Task: estimate the r²SCAN+rVV10 result for ZrGeTe4 (Cmc21).
Answer: total magnetic moment per formula unit 0.00 μB

Task: estimate the HSEsol result for NbV3O8 (C2/m) (remark: another spin order may be lower).
Answer: total magnetic moment per formula unit 4.00 μB

Q: What does DFT (r2SCAN) give for Ba4Ce4O11(O2) (Pm)?
A: The net moment is 0.00 μB/formula unit.

Q: What does DFT (r2SCAN) give for La5Sn3C (P63/mcm)?
A: The magnetic moment is 0.91 μB/formula unit.

Q: What does r²SCAN+rVV10 give for ThS2 (P63mc)?
A: The total magnetic moment is 0.00 μB/formula unit.

Q: What does hybrid DFT (HSE06) give for Co5AlIn2 (I4/mmm) (remark: another spin order may be lower)?
A: The net magnetic moment is 8.81 μB per formula unit.

Q: What does r²SCAN+rVV10 give for VNiC (P-62m) (remark: another spin order may be lower)?
A: The magnetic moment is 0.53 μB per formula unit.

Task: estimate the r²SCAN+rVV10 result for BiBO3 (P63mc).
Answer: magnetic moment 0.00 μB per formula unit

Task: estimate the DFT (r2SCAN) result for Ti4CN3 (Pm-3m).
Answer: magnetic moment 0.00 μB per formula unit

Task: estimate the r²SCAN+U result for 9R hexagonal perovskite CsCoF3.
Answer: total magnetic moment 0.00 μB per formula unit

Q: What does hybrid DFT (HSE06) give for TaVAu10 (Imm2) (remark: not the ground state)?
A: The magnetic moment per formula unit is 2.64 μB.

Q: What does DFT-PBE give for OsCu3Al4 (Im-3m)?
A: The magnetic moment per formula unit is 0.00 μB.